Computed values

crystal & space group & theory & result \\
\hline
ScNbH$_{4}$ & P4/mmm, No. 123 & r²SCAN & PDOS(E$_{F}$) of scandium 3d orbitals per eV per atom of Sc 0.45; PDOS(E$_{F}$) of niobium 4d orbitals per eV per atom of Nb 1.13; PDOS(E$_{F}$) of hydrogen 1s orbitals per eV per atom of H 0.004 \\
Y$_{2}$RuSi & P2$_{1}$/m, No. 11 & r²SCAN & PDOS(E$_{F}$) of yttrium 4d orbitals per eV per atom of Y 0.53; PDOS(E$_{F}$) of ruthenium 4d orbitals per eV per atom of Ru 0.51; PDOS(E$_{F}$) of silicon 3p orbitals per eV per atom of Si 0.37 \\
NiPd3Zn & C2/c & r²SCAN & PDOS(E$_{F}$) of nickel 3d orbitals per eV per atom of Ni 1.48; PDOS(E$_{F}$) of palladium 4d orbitals per eV per atom of Pd 0.52; PDOS(E$_{F}$) of zinc 3d orbitals per eV per atom of Zn 0.010 \\
Ca$_{3}$Pd$_{2}$Zn$_{3}$ & Cmcm, No. 63 & r²SCAN & PDOS(E$_{F}$) of calcium 3d orbitals per eV per atom of Ca 0.47; PDOS(E$_{F}$) of palladium 4d orbitals per eV per atom of Pd 0.12; PDOS(E$_{F}$) of zinc 3d orbitals per eV per atom of Zn 0.006 \\
RhAu$_{3}$Zn$_{6}$ & P2$_{1}$/m, No. 11 & r²SCAN & PDOS(E$_{F}$) of rhodium 4d orbitals per eV per atom of Rh 0.44; PDOS(E$_{F}$) of gold 5d orbitals per eV per atom of Au 0.056; PDOS(E$_{F}$) of zinc 3d orbitals per eV per atom of Zn 0.006 \\
Y$_{3}$TeSe$_{2}$ & P$\bar{3}$m1, No. 164 & r2SCAN+rVV10 & PDOS(E$_{F}$) of yttrium 4d orbitals per eV per atom of Y 0.85; PDOS(E$_{F}$) of tellurium 5s orbitals per eV per atom of Te 0.010; PDOS(E$_{F}$) of tellurium 5p orbitals per eV per atom of Te 0.081; PDOS(E$_{F}$) of selenium 4p orbitals per eV per atom of Se 0.080 \\
Ti$_{3}$PdN & Cmcm, No. 63 & r²SCAN & PDOS(E$_{F}$) of titanium 3d orbitals per eV per atom of Ti 0.92; PDOS(E$_{F}$) of palladium 4d orbitals per eV per atom of Pd 0.30; PDOS(E$_{F}$) of nitrogen 2p orbitals per eV per atom of N 0.058 \\
Ti$_{6}$C$_{3}$P & P2$_{1}$/m, No. 11 & r²SCAN & PDOS(E$_{F}$) of titanium 3d orbitals per eV per atom of Ti 0.60; PDOS(E$_{F}$) of carbon 2p orbitals per eV per atom of C 0.060; PDOS(E$_{F}$) of phosphorus 3p orbitals per eV per atom of P 0.047 \\
CaMnPdAs$_{2}$ & I$\bar{4}$m2, No. 119 & r²SCAN & PDOS(E$_{F}$) of calcium 3d orbitals per eV per atom of Ca 0.18; PDOS(E$_{F}$) of manganese 3d orbitals per eV per atom of Mn 0.52; PDOS(E$_{F}$) of palladium 4d orbitals per eV per atom of Pd 0.36; PDOS(E$_{F}$) of arsenic 4s orbitals per eV per atom of As 0.050; PDOS(E$_{F}$) of arsenic 4p orbitals per eV per atom of As 0.44 \\
Ba$_{5}$O$_{4}$ & I4/m, No. 87 & r2SCAN+rVV10 & PDOS(E$_{F}$) of barium 5d orbitals per eV per atom of Ba 0.47; PDOS(E$_{F}$) of oxygen 2p orbitals per eV per atom of O 0.022 \\
Sc2ZnB6 & Pbam & r²SCAN & PDOS(E$_{F}$) of scandium 3d orbitals per eV per atom of Sc 0.43; PDOS(E$_{F}$) of zinc 3d orbitals per eV per atom of Zn 0.030; PDOS(E$_{F}$) of boron 2p orbitals per eV per atom of B 0.11 \\
Ca$_{2}$Co$_{3}$Ga$_{9}$ & C2/c, No. 15 & r²SCAN & PDOS(E$_{F}$) of calcium 3d orbitals per eV per atom of Ca 0.30; PDOS(E$_{F}$) of cobalt 3d orbitals per eV per atom of Co 0.77; PDOS(E$_{F}$) of gallium 4s orbitals per eV per atom of Ga 0.027; PDOS(E$_{F}$) of gallium 4p orbitals per eV per atom of Ga 0.21 \\
Y$_{8}$PtAs$_{3}$Se$_{4}$ & R$\bar{3}$m, No. 166 & r²SCAN & PDOS(E$_{F}$) of yttrium 4d orbitals per eV per atom of Y 0.82; PDOS(E$_{F}$) of platinum 5d orbitals per eV per atom of Pt 0.14; PDOS(E$_{F}$) of arsenic 4s orbitals per eV per atom of As 0.003; PDOS(E$_{F}$) of arsenic 4p orbitals per eV per atom of As 0.10; PDOS(E$_{F}$) of selenium 4p orbitals per eV per atom of Se 0.071 \\
Y$_{6}$Ni$_{2}$In & Immm, No. 71 & r²SCAN & PDOS(E$_{F}$) of yttrium 4d orbitals per eV per atom of Y 0.87; PDOS(E$_{F}$) of nickel 3d orbitals per eV per atom of Ni 0.34; PDOS(E$_{F}$) of indium 5s orbitals per eV per atom of In 0.028; PDOS(E$_{F}$) of indium 5p orbitals per eV per atom of In 0.27 \\
ZrPd$_{7}$Sn$_{2}$ & I4/mmm, No. 139 & r²SCAN & PDOS(E$_{F}$) of zirconium 4d orbitals per eV per atom of Zr 0.43; PDOS(E$_{F}$) of palladium 4d orbitals per eV per atom of Pd 0.14; PDOS(E$_{F}$) of tin 5s orbitals per eV per atom of Sn 0.057; PDOS(E$_{F}$) of tin 5p orbitals per eV per atom of Sn 0.43 \\
Sc2Mn2Sn2C & C2/m & r²SCAN & PDOS(E$_{F}$) of scandium 3d orbitals per eV per atom of Sc 0.43; PDOS(E$_{F}$) of manganese 3d orbitals per eV per atom of Mn 0.42; PDOS(E$_{F}$) of tin 5s orbitals per eV per atom of Sn 0.037; PDOS(E$_{F}$) of tin 5p orbitals per eV per atom of Sn 0.27; PDOS(E$_{F}$) of carbon 2p orbitals per eV per atom of C 0.095 \\
Ni$_{4}$PdSe$_{8}$ & C2/m, No. 12 & r²SCAN & PDOS(E$_{F}$) of nickel 3d orbitals per eV per atom of Ni 0.56; PDOS(E$_{F}$) of palladium 4d orbitals per eV per atom of Pd 0.31; PDOS(E$_{F}$) of selenium 4p orbitals per eV per atom of Se 0.46 \\
YSc$_{4}$Ga$_{5}$ & P4/mmm, No. 123 & r²SCAN & PDOS(E$_{F}$) of yttrium 4d orbitals per eV per atom of Y 0.53; PDOS(E$_{F}$) of scandium 3d orbitals per eV per atom of Sc 0.56; PDOS(E$_{F}$) of gallium 4s orbitals per eV per atom of Ga 0.050; PDOS(E$_{F}$) of gallium 4p orbitals per eV per atom of Ga 0.16 \\
Sn$_{5}$TeSe$_{5}$ & C2/m, No. 12 & r2SCAN+rVV10 & PDOS(E$_{F}$) of tin 5s orbitals per eV per atom of Sn 0.24; PDOS(E$_{F}$) of tin 5p orbitals per eV per atom of Sn 0.13; PDOS(E$_{F}$) of tellurium 5s orbitals per eV per atom of Te 0.018; PDOS(E$_{F}$) of tellurium 5p orbitals per eV per atom of Te 0.55; PDOS(E$_{F}$) of selenium 4p orbitals per eV per atom of Se 0.40 \\
BaAu$_{4}$In$_{3}$ & P4/mmm, No. 123 & r²SCAN & PDOS(E$_{F}$) of barium 5d orbitals per eV per atom of Ba 0.35; PDOS(E$_{F}$) of gold 5d orbitals per eV per atom of Au 0.068; PDOS(E$_{F}$) of indium 5s orbitals per eV per atom of In 0.099; PDOS(E$_{F}$) of indium 5p orbitals per eV per atom of In 0.50 \\
ZnPtSbO$_{6}$ & P$\bar{3}$1c, No. 163 & r²SCAN & PDOS(E$_{F}$) of zinc 3d orbitals per eV per atom of Zn 0.037; PDOS(E$_{F}$) of platinum 5d orbitals per eV per atom of Pt 0.85; PDOS(E$_{F}$) of antimony 5s orbitals per eV per atom of Sb 0.010; PDOS(E$_{F}$) of antimony 5p orbitals per eV per atom of Sb 0.024; PDOS(E$_{F}$) of oxygen 2p orbitals per eV per atom of O 0.35 \\
ZrFe$_{6}$Ge$_{4}$ & R$\bar{3}$m, No. 166 & r²SCAN & PDOS(E$_{F}$) of zirconium 4d orbitals per eV per atom of Zr 0.43; PDOS(E$_{F}$) of iron 3d orbitals per eV per atom of Fe 0.46; PDOS(E$_{F}$) of germanium 4s orbitals per eV per atom of Ge 0.016; PDOS(E$_{F}$) of germanium 4p orbitals per eV per atom of Ge 0.098 \\
Ag3SbSe4 & I-42m & r2SCAN+rVV10 & PDOS(E$_{F}$) of silver 4d orbitals per eV per atom of Ag 0.003; PDOS(E$_{F}$) of antimony 5s orbitals per eV per atom of Sb 0.00; PDOS(E$_{F}$) of antimony 5p orbitals per eV per atom of Sb 0.00; PDOS(E$_{F}$) of selenium 4p orbitals per eV per atom of Se 0.006 \\
Sc$_{6}$ON$_{2}$ & C2/m, No. 12 & r²SCAN & PDOS(E$_{F}$) of scandium 3d orbitals per eV per atom of Sc 0.77; PDOS(E$_{F}$) of oxygen 2p orbitals per eV per atom of O 0.021; PDOS(E$_{F}$) of nitrogen 2p orbitals per eV per atom of N 0.029 \\
VWSb & I4/mmm & r2SCAN+rVV10 & PDOS(E$_{F}$) of vanadium 3d orbitals per eV per atom of V 0.74; PDOS(E$_{F}$) of tungsten 5d orbitals per eV per atom of W 0.21; PDOS(E$_{F}$) of antimony 5s orbitals per eV per atom of Sb 0.041; PDOS(E$_{F}$) of antimony 5p orbitals per eV per atom of Sb 0.12 \\
SrMgCu$_{2}$Ge$_{2}$ & P$\bar{3}$m1, No. 164 & r²SCAN & PDOS(E$_{F}$) of strontium 4d orbitals per eV per atom of Sr 0.49; PDOS(E$_{F}$) of copper 3d orbitals per eV per atom of Cu 0.15; PDOS(E$_{F}$) of germanium 4s orbitals per eV per atom of Ge 0.021; PDOS(E$_{F}$) of germanium 4p orbitals per eV per atom of Ge 0.66 \\
IrPt$_{2}$Zn$_{3}$ & Cmmm, No. 65 & r²SCAN & PDOS(E$_{F}$) of iridium 5d orbitals per eV per atom of Ir 0.24; PDOS(E$_{F}$) of platinum 5d orbitals per eV per atom of Pt 0.12; PDOS(E$_{F}$) of zinc 3d orbitals per eV per atom of Zn 0.009 \\
ScMgZn$_{2}$ & P6$_{3}$/mmc, No. 194 & r²SCAN & PDOS(E$_{F}$) of scandium 3d orbitals per eV per atom of Sc 0.77; PDOS(E$_{F}$) of zinc 3d orbitals per eV per atom of Zn 0.008 \\
Li$_{8}$InO$_{6}$ & R$\bar{3}$, No. 148 & r²SCAN & PDOS(E$_{F}$) of indium 5s orbitals per eV per atom of In 0.001; PDOS(E$_{F}$) of indium 5p orbitals per eV per atom of In 0.005; PDOS(E$_{F}$) of oxygen 2p orbitals per eV per atom of O 1.11 \\
Y3Fe7B2 & R-3m & r²SCAN & PDOS(E$_{F}$) of yttrium 4d orbitals per eV per atom of Y 0.24; PDOS(E$_{F}$) of iron 3d orbitals per eV per atom of Fe 0.32; PDOS(E$_{F}$) of boron 2p orbitals per eV per atom of B 0.15 \\
Pd3Sn2P & Cmc21 & r²SCAN & PDOS(E$_{F}$) of palladium 4d orbitals per eV per atom of Pd 0.20; PDOS(E$_{F}$) of tin 5s orbitals per eV per atom of Sn 0.097; PDOS(E$_{F}$) of tin 5p orbitals per eV per atom of Sn 0.27; PDOS(E$_{F}$) of phosphorus 3p orbitals per eV per atom of P 0.33 \\
TaNbInC & P-3m1 & r²SCAN & PDOS(E$_{F}$) of tantalum 5d orbitals per eV per atom of Ta 0.72; PDOS(E$_{F}$) of niobium 4d orbitals per eV per atom of Nb 0.69; PDOS(E$_{F}$) of indium 5s orbitals per eV per atom of In 0.004; PDOS(E$_{F}$) of indium 5p orbitals per eV per atom of In 0.13; PDOS(E$_{F}$) of carbon 2p orbitals per eV per atom of C 0.064 \\